Simulation summary

CoTaGe [Pnma], negative charge carriers (e⁻)
functional: r2SCAN+SOC
remark: The undoped crystal's own electrons and holes change the coefficient by 10 μV/K or more up to 10²¹ per cm³ at 300 K, up to 10²¹ at 600 K and up to 10²¹ at 900 K, and the second set's often at heavier doping and lower temperature too. Those values, of which some even have their sign reversed, hang on the overlap, and on giving electrons and holes the same relaxation time. HSE06 gives these bands no gap
absolute Seebeck coefficient S(T = 900 K) at doping level N = 1e+18 cm⁻³: -13 μV/K
absolute Seebeck coefficient S(T = 900 K) at doping level N = 1e+19 cm⁻³: -13 μV/K
absolute Seebeck coefficient S(T = 900 K) at doping level N = 1e+20 cm⁻³: -15 μV/K
absolute Seebeck coefficient S(T = 900 K) at doping level N = 1e+21 cm⁻³: -33 μV/K

Ti7HfBa8O24 [I4mm], free holes
functional: HSE06+SOC
absolute Seebeck coefficient S(T = 900 K) at doping level N = 1e+18 cm⁻³: 755 μV/K
absolute Seebeck coefficient S(T = 900 K) at doping level N = 1e+19 cm⁻³: 557 μV/K
absolute Seebeck coefficient S(T = 900 K) at doping level N = 1e+20 cm⁻³: 359 μV/K
absolute Seebeck coefficient S(T = 900 K) at doping level N = 1e+21 cm⁻³: 167 μV/K

SnSiSe4 [P-42c], holes
functional: HSE06+SOC
absolute Seebeck coefficient S(T = 900 K) at doping level N = 1e+18 cm⁻³: 717 μV/K
absolute Seebeck coefficient S(T = 900 K) at doping level N = 1e+19 cm⁻³: 578 μV/K
absolute Seebeck coefficient S(T = 900 K) at doping level N = 1e+20 cm⁻³: 380 μV/K
absolute Seebeck coefficient S(T = 900 K) at doping level N = 1e+21 cm⁻³: 182 μV/K

Pt2PdZnO6 [Cmmm], negative charge carriers (e⁻)
functional: r2SCAN+SOC
remark: The undoped crystal's own electrons and holes change the coefficient by 10 μV/K or more up to 10¹⁹ per cm³ at 900 K, and the second set's often at heavier doping and lower temperature too. Those values, of which some even have their sign reversed, hang on the gap, and on giving electrons and holes the same relaxation time. r2SCAN usually makes a gap too narrow. HSE06 gives these bands a gap of 2.18 eV
absolute Seebeck coefficient S(T = 900 K) at doping level N = 1e+18 cm⁻³: 42 μV/K
absolute Seebeck coefficient S(T = 900 K) at doping level N = 1e+19 cm⁻³: -554 μV/K
absolute Seebeck coefficient S(T = 900 K) at doping level N = 1e+20 cm⁻³: -425 μV/K
absolute Seebeck coefficient S(T = 900 K) at doping level N = 1e+21 cm⁻³: -230 μV/K

Sn3Bi2Te2S4 [R-3m], free holes
functional: r2SCAN+SOC
remark: The undoped crystal's own electrons and holes change the coefficient by 10 μV/K or more up to 10¹⁹ per cm³ at 300 K, up to 10²⁰ at 600 K and up to 10²⁰ at 900 K, and the second set's often at heavier doping and lower temperature too. Those values hang on the gap, and on giving electrons and holes the same relaxation time. r2SCAN usually makes a gap too narrow. HSE06 gives these bands a gap of 0.12 eV
absolute Seebeck coefficient S(T = 900 K) at doping level N = 1e+18 cm⁻³: 33 μV/K
absolute Seebeck coefficient S(T = 900 K) at doping level N = 1e+19 cm⁻³: 50 μV/K
absolute Seebeck coefficient S(T = 900 K) at doping level N = 1e+20 cm⁻³: 149 μV/K
absolute Seebeck coefficient S(T = 900 K) at doping level N = 1e+21 cm⁻³: 82 μV/K